SiO2: α-quartz with 1 Al, 1 C and 3 H added, and 2 Si removed, in charge state −1, structure b78c40 by PBEsol → E − E_initial -0.33 eV
tetragonal BaAgZnP₂ (space group I-4m2, #119) by DFT (r2SCAN) → net magnetic moment μ 0.0 μB/atom